Simulation summary

When Nb2RhSe6 (space group C2/m) is calculated with r2SCAN+rVV10, the EFG tensor eigenvalue V$_{zz}$ for Rh is 6.44 ×10²¹ V/m², the EFG asymmetry (Rh) is 0.54, the EFG tensor eigenvalue V$_{zz}$ for Nb is 2.68 ×10²¹ V/m², the EFG asymmetry (Nb) is 0.61, the absolute value of eQV_zz/h at the niobium nucleus is 20.7 MHz and the frequency of the uppermost Nb NQR line is 3.35 MHz.
When beta-germanium nitride (space group P6$_3$/m) is calculated with r2SCAN, the average on-site force constant of Ge is 478 N/m and the average on-site force constant of N is 374 N/m.
We ran PBEsol on substitutional Mg on the Au site (Mg$_{\mathrm{Au}}$) in TiAu$_2$ (space group I4/mmm) (25% Mg) (remark: doubtful: the cells may differ in a second way, such as a distortion that only some of them made, so their differences needn't come from the stated change) and found that its unit cell dimension a is 3.421 angstrom, its lattice parameter c is 8.553 angstrom, its average nearest-neighbor distance at the 10-coordinate dopant site is 2.851 angstrom and its relative change in volume per atom is 1.248 %.
When Sc$_8$P$_3$Te$_4$S (space group R-3m) is calculated with r2SCAN, the single-crystal elastic constant C11 is 155 GPa, the single-crystal elastic constant C12 is 39.6 GPa, the single-crystal elastic constant C13 is 52.6 GPa, the single-crystal elastic constant C33 is 148 GPa, the single-crystal elastic constant C44 is 64.7 GPa and the single-crystal elastic constant C14 is -16.2 GPa.
We ran r2SCAN+rVV10 on GaSe (space group P-6m2) (at 600 K) and found that its median v$_g$ of heat-carrying phonons along the κ$_{max}$ direction is 1.9 km s⁻¹ and its κ-weighted median phonon lifetime for transport along the most conductive direction is 22 ps.
We ran r2SCAN+SOC on substitutional Al on the Pt site (Al$_{\mathrm{Pt}}$) in Sc$_3$Ru$_2$Pt (space group P-3m1) (1 in 6) and found that its near-Fermi-level density of states (DOS, window half-width ≈ 0.4 eV) is 0.380 states/eV per atom.
We ran r2SCAN on BaMn2Sn2 (space group I4/mmm) and found that its normalized volume derivative of the magnetic moment, (V/M)(dM/dV) is 0.31 and its bulk modulus (K) is 48.9 GPa.
When CaPtGe (space group Imm2) is calculated with r2SCAN, the E$_f$ is -1.0 eV atom⁻¹.
When CoZn (space group C222$_1$) is calculated with r2SCAN, the maximum local magnetic moment is 1.88 μ_B, the magnetization is 0.80 T, the absolute value of the spin polarization at E$_F$ is 23 % and the energy of the lowest non-ferromagnetic order relative to the ferromagnetic state is 75 meV per magnetic atom.
When hexagonal Mg2Ni (space group P6222) is calculated with r2SCAN, the theoretical density is 3.55 g cm⁻³, the E$_{compound}$ − E$_{competing}$ phases is -31 meV/atom, the cohesion energy is 2.81 eV atom⁻¹ and the density of states at the Fermi level is 0.47 per eV per atom. Measurements on it find a density of 3.46 g/cm³ (Mg2Ni type).
We ran r2SCAN+rVV10 on NaSnN (space group P6$_3$mc) (at 600 K) and found that its κ$_L$ ∥ a (within one 100 nm grain) is 7.4 W m-1 K-1, its lattice thermal conductivity along the b axis within a single 100 nm grain is 7.4 W m-1 K-1 and its lattice thermal conductivity κ$_L$ of an individual 100 nm crystallite along the c axis is 1.3 W m-1 K-1.
When potassium chlorate (space group I-42m) is calculated with r2SCAN, the E$_f$ is -0.8 eV atom⁻¹. When KClO3 (P21/m) is measured, the formation enthalpy is -93.5 kcal/mol (298 K).
When Sr3CaBi2 (space group Ibam) is calculated with r2SCAN+rVV10 shifted to the HSE06 gap, the computed excess of the optical onset over the energy gap is 0.61 eV, the direct optical absorption onset E$_{onset}$ at 10 μm⁻¹ is 0.90 eV, the direct optical absorption coefficient α at λ = 589 nm is 23 per μm and the theoretical maximum power conversion efficiency of a 0.5 μm thick solar cell from direct absorption is 1.9 %.
When Mn$_2$RuIr$_9$ (space group P4/mmm) is calculated with r2SCAN, the maximum sphere-projected spin moment is 3.46 μ_B.
We ran r2SCAN on Pd$_7$Ge$_2$Sb (space group I4/mmm) and found that its Pd 4d orbital occupancy per atom is 9.3, its band center ε_4d − E$_F$ of occupied Pd states is -3.34 eV, its Ge 4s orbital occupancy per atom is 1.4, its band center ε_4s − E$_F$ of occupied Ge states is -9.64 eV, its Ge 4p orbital occupancy per atom is 2.7 and its band center ε_4p − E$_F$ of occupied Ge states is -4.35 eV.
We ran PBEsol on Mn$_2$Ru$_4$SiGe (space group P4/mmm) (remark: without LO-TO splitting) and found that its highest phonon wavenumber at q = 0 (without LO–TO splitting) is 349 cm-1.